Calculated properties

Within HSE06 hybrid DFT, trigonal K₂RbCl₃ (P3̄m1) is found to have a unit-cell volume (Z = 1) of 201.3 Å³. Within r²SCAN+D3(BJ), triclinic Au₂AsPSe₈ (P1) is found to have a unit-cell volume of 347.4 Å³ and a number of atoms in the cell of 12. Within HSE06 hybrid DFT, triclinic In₁₅Y₁₅NaAsO₄₈ (P1) is found to have a unit-cell volume (Z = 1) of 1020 Å³. trigonal CaSr₂Te₃ (P3̄m1) was studied in r2SCAN meta-GGA, where its unit-cell volume equals 216.1 Å³ and its number of atoms in the cell equals 6. Within DFT (PBE), orthorhombic Ga₂Ni₂Pr₃ (Pbcm) is found to have a unit-cell volume of 616.3 Å³, a number of formula units Z of 4 and a volume per atom of 22.01 Å³. rhombohedral IrFe₃Si₄ (R3) was studied in HSE06 hybrid DFT (remark: doubtful), where its unit-cell volume (hexagonal axes) equals 287.2 Å³ and its number of formula units Z equals 3. orthorhombic MoCa₂NaF₈ (Cmmm) was studied in r²SCAN+U, where its unit-cell volume (Z = 2) equals 360.7 Å³ and its volume per atom equals 15.03 Å³. Within r²SCAN+rVV10, monoclinic Rh₂SbTe₂ (C2/m) is found to have a unit-cell volume of 437.8 Å³, a number of atoms in the cell of 20 and a volume per atom of 21.89 Å³. Within DFT (PBE), WZ aluminum arsenide (remark: doubtful) is found to have a unit-cell volume of 93.96 Å³ and a number of formula units Z of 2. rhombohedral TaLiS₃ (R3c) was studied in r2SCAN meta-GGA, where its unit-cell volume (hexagonal axes) equals 575.1 Å³ and its number of formula units Z equals 6. hexagonal Co₆ScGe₄Si₂ (P6/mmm) was studied in PET-OMat-S (machine-learned potential), where its unit-cell volume (13 atoms) equals 166.7 Å³. CaMgZn2(NH2)3F5 (P1) was studied in HSE06 hybrid DFT, where its unit-cell volume (18 atoms) equals 264.4 Å³. Within r²SCAN+rVV10, monoclinic stannous fluoride (Cc) is found to have a unit-cell volume (Z = 8) of 409.9 Å³. Within HSEsol, trigonal Cu₂YLaTe₄ (P3̄m1) is found to have a unit-cell volume (8 atoms) of 227.8 Å³. orthorhombic ordered Ta₀.₅Nb₀.₅N (Pmc2₁) was studied in DFT (PBE), where its unit-cell volume (8 atoms) equals 104.2 Å³. Within PET-OMAD-S (machine-learned potential), hexagonal InTi₄SiC₂ (P6̄m2) is found to have a unit-cell volume (Z = 1) of 108.9 Å³. Within r2SCAN meta-GGA, triclinic PbK₄O₄ (P1̄) is found to have a unit-cell volume (Z = 2) of 374.8 Å³. Within r²SCAN+rVV10, Sn2O(SeO3) (C2/m) is found to have a unit-cell volume (Z = 4) of 471.0 Å³ and a volume per atom of 16.82 Å³. Within r2SCAN meta-GGA, Ta2Ni3Ir2Pt (P21/m) is found to have a unit-cell volume of 218.4 Å³ and a number of formula units Z of 2. Within r2SCAN meta-GGA, tetragonal Ga₃Zn₂Ge₅ (P4̄2m) is found to have a unit-cell volume (Z = 1) of 208.0 Å³. tetragonal FeCu₂F₆ (P4₂/mnm) was studied in PBE+U, where its unit-cell volume equals 221.6 Å³ and its number of atoms in the cell equals 18. Within PET-OMat-S (machine-learned potential), tetragonal InIr₂Ta (P4/mmm) is found to have a unit-cell volume of 68.19 Å³ and a number of atoms in the cell of 4. Within r2SCAN meta-GGA, La5IrGa2 (Pbam) is found to have a unit-cell volume (16 atoms) of 477.2 Å³ and a volume per atom of 29.82 Å³. Within SCAN, hexagonal close-packed rhodium metal is found to have a unit-cell volume of 27.06 Å³ and a number of atoms in the cell of 2. tetragonal ZnKAs (P4/nmm) was studied in DFT-LDA, where its unit-cell volume (6 atoms) equals 135.4 Å³ and its volume per atom equals 22.56 Å³. Within r²SCAN+rVV10, monoclinic Ca₃Tl₂Cl₈ (C2/m) is found to have a unit-cell volume (Z = 2) of 821.1 Å³ and a volume per atom of 31.58 Å³. hexagonal InZn (P6₃/mmc) was studied in r²SCAN+rVV10, where its unit-cell volume (Z = 2) equals 82.68 Å³. Within r²SCAN+D3(BJ)+SOC, orthorhombic trititanium aluminide (Pmmn) is found to have a unit-cell volume (8 atoms) of 130.4 Å³. Within DFT (PBEsol), Na2SiN2 (C2/m) is found to have a unit-cell volume of 153.8 Å³ and a number of formula units Z of 2. Within r2SCAN meta-GGA, trigonal NbTa₂Hf₃C₆ (P3̄m1) is found to have a unit-cell volume (Z = 1) of 141.0 Å³ and a volume per atom of 11.75 Å³. Within DFT (PBEsol), monoclinic SnHgCu₂SeS₃ (Cm) is found to have a unit-cell volume of 347.9 Å³ and a number of atoms in the cell of 16. Within SOGGA11, monoclinic Pd₃Mg₂Sb (C2/m) is found to have a unit-cell volume (12 atoms) of 207.9 Å³.